Computed values

compound & symmetry & theory & in-plane (ab) hole mobility at 300 K [cm2/V·s] & 300 K hole mobility along the crystallographic c axis [cm2/V·s] & ⟨μ$_h$⟩ in the strained plane (300 K) [cm2/V·s] & hole drift mobility perpendicular to the plane of strain (T = 300 K) [cm2/V·s] \\
\hline
Zn$_3$S$_2$Te & P3m1 & PBEsol on HSE06 bands with spin–orbit coupling & 157.5 & 2.006 & 157.5 & 2.006 \\